When Mg$_{2}$RuH$_{6}$ (Fm-3m) (uniaxial [111] strain of +2%, laterally clamped) is calculated with HSE06+BSE, the 589 nm refractive index with excitonic contributions included is 2.404.
When normal spinel MgAl$_{2}$O$_{4}$ (+2% strain applied along the [110] axis) is calculated with HSE06+BSE, the 589 nm refractive index with excitonic contributions included is 1.781. In the lab, unstrained MgAl2O4 (spinel, Fd-3m) shows a refractive index of 1.719 (at 589 nm, natural mineral).
When Sr$_{5}$MgO$_{6}$ (C2/m) is calculated with HSE06+BSE, the 589 nm refractive index with excitonic contributions included is 2.010.
When trigonal Cd2PbSrO2S2 (P3m1) (at the lattice parameters of SrPbZn2O2S2) is calculated with HSE06+BSE, the 589 nm refractive index with excitonic contributions included is 2.764.
When B$_{4}$CO$_{4}$ (I-4) (at 5 GPa) is calculated with HSE06+BSE, the 589 nm refractive index with excitonic contributions included is 1.952.